r²SCAN gives α-YC$_{2}$ a sunlight absorbed by an opaque piece of 12 %, a daylight through a 10 nm film of 83 %, a width of hyperbolic range of 0.27 eV and a mean interband ε2 from 800 to 2500 nm of 0.98. r2SCAN+rVV10 gives chalcopyrite CdSnAs2 [I-42d] a sunlight absorbed by an opaque piece of 62 %, a daylight through a 10 nm film of 36 %, a width of hyperbolic range of 0.00 eV and a mean interband ε2 from 800 to 2500 nm of 3.3. r²SCAN gives ordered Hg$_{0.5}$Zn$_{0.5}$O [I-42d, tetragonal] a sunlight absorbed by an opaque piece of 81 %, a daylight through a 10 nm film of 74 %, a width of hyperbolic range of 0.00 eV and a mean interband ε2 from 800 to 2500 nm of 4.4. r²SCAN gives SrAuSi [P213] a sunlight absorbed by an opaque piece of 50 %, a daylight through a 10 nm film of 34 % and a mean interband ε2 from 800 to 2500 nm of 31.